Calculations on Cd4PbS5 [R3m] with PET-OMat-S (machine-learned potential) yield a conventional cell volume (hexagonal axes) of 837.1 Å³, a number of formula units Z of 3 and a volume per atom of 27.90 Å³.
Calculations on NaHf4P5 [C2/m] with r2SCAN meta-GGA yield a conventional cell volume of 371.8 Å³ and a number of atoms in the cell of 20.
Calculations on diamond cubic Si [Fd-3m] with PET-MAD-S 1.6 (machine-learned potential) yield a conventional cell volume (8 atoms) of 161.4 Å³ and a volume per atom of 20.18 Å³.
With DFT (PBEsol), we obtain for Ag3InSnBi [R3] a conventional cell volume (hexagonal axes) of 392.5 Å³ and a number of formula units Z of 3.